Calculated properties

Within r2SCAN with spin–orbit coupling, p-type transport in Li2MgPb intermetallic in Fm-3m, cubic (remark: The undoped crystal's own electrons and holes change the coefficient by 10 μV/K or more up to 10²¹ per cm³ at 300 K, up to 10²¹ at 600 K and up to 10²¹ at 900 K, and the second set's often at heavier doping and lower temperature too. Those values hang on the overlap, and on giving electrons and holes the same relaxation time. r2SCAN can close a real gap. HSE06 gives these bands no gap) is found to have a highest power factor over relaxation time (300 K) of 0.22 ×10¹⁰ W/(m K² s), a highest power factor over relaxation time (600 K) of 0.51 ×10¹⁰ W/(m K² s) and a highest power factor over relaxation time (900 K) of 0.81 ×10¹⁰ W/(m K² s). Within DFT-HSE06, GaAl2BC3 in P63/mmc, hexagonal is found to have a calculated least direct gap of 3.22 eV. Mg3RhCu2 in P-3m1 was studied in TASK, where its density of states within about 0.2 eV of the Fermi level equals 0.336 states/eV per atom. Within r2SCAN+rVV10 with HSE06 band edges, Lu_i in thallium lutetium telluride TlLuTe2 in R-3m, rhombohedral (growth conditions giving the lowest defect formation energy) (remark: further charges may be stable) is found to have a formation energy with Fermi level at valence band top (charge +3) of 2.29 eV and a formation energy with Fermi level at valence band top (charge +2) of 2.27 eV. SbSiTe3 in R-3, rhombohedral was studied in r2SCAN+rVV10, where its electrons per atom (filled shells, Sb 5s) equals 2.0, its band centre from the valence band top (filled shells, Sb 5s) equals -8.98 eV, its electrons per atom (filled shells, Sb 5p) equals 2.7, its electrons per atom (filled shells, Si 3p) equals 2.6, its electrons per atom (filled shells, Te 5s) equals 1.8 and its band centre from the valence band top (filled shells, Te 5s) equals -11.36 eV. Pd6AgAu3Sn2 intermetallic in Cm, monoclinic was studied in DFT (LDA), where its calculated band gap equals 0.00 eV. Ag2HgSnTeSe3 in P1, triclinic was studied in r2SCAN+rVV10, where its bulk modulus equals 26 GPa. Within r2SCAN+rVV10 with HSE06 band edges, Fm-3m CaF2(110) on P21/c LaTaO4(100) is found to have a valence offset (film less substrate) of -2.48 eV and a conduction offset (film less substrate) of 2.02 eV. CuAl2(110) (I4/mcm) on FePt(101) (P4/mmm) was studied in r2SCAN+rVV10, where its work of separation equals 3.58 J/m², its shortest distance across equals 2.46 Å and its contact potential equals -0.344 eV. Within r2SCAN+U+rVV10, the cesium thallium manganese bromide Cs3TlMn2Br8 in P-3m1, trigonal is found to have a sizes of spin moments (with spin-orbit coupling, Mn) of 4.37 μB. Within DFT-r2SCAN, Nb4W3Rh in Pmmm is found to have a field gradient Vzz (Rh) of 7.31 ×10²¹ V/m² and a field gradient's asymmetry (Rh) of 0.49. In_Ta^{×} in barium indium tantalum oxide BaInTaO5 in C2/c, monoclinic (32 atoms/cell) was studied in MS0, where its net spin moment of the cell equals 2 μB and its largest spin moment on one atom equals 0.593 μB. Within DFT-HSE06, the Al_Y–N_O center in bixbyite Y2O3 is found to have a binding energy (positive if they attract) (Al_Y(0) + N_O(+4) → Al_Y–N_O(+4)) of 2.18 eV, a binding energy (positive if they attract) (Al_Y(0) + N_O(+3) → Al_Y–N_O(+3)) of 2.33 eV, a binding energy (positive if they attract) (Al_Y(0) + N_O(+2) → Al_Y–N_O(+2)) of 1.67 eV, a binding energy (positive if they attract) (Al_Y(0) + N_O(0) → Al_Y–N_O(0)) of 0.63 eV and a binding energy (positive if they attract) (Al_Y(0) + N_O(-1) → Al_Y–N_O(-1)) of 0.28 eV. Within DFT-r2SCAN, TiRh3 in Pm-3m is found to have a field gradient Vzz (Ti) of 0.00 ×10²¹ V/m², a field gradient Vzz (Rh) of -3.40 ×10²¹ V/m² and a field gradient's asymmetry (Rh) of 0.00. the ytterbium iron carbide Yb2FeC4 in Ibam, orthorhombic was studied in DFT-r2SCAN, where its shear modulus equals 56.6 GPa, its Young's modulus equals 144 GPa, its Poisson ratio equals 0.27, its density equals 8.29 g/cm³, its hydrostatic bulk modulus equals 103 GPa and its universal anisotropy index equals 1.1. Within DFT-HSE06, the rubidium cobalt protactinium sulfide RbCoPaS3 in Cmcm, orthorhombic is found to have a calculated least direct gap of 1.13 eV.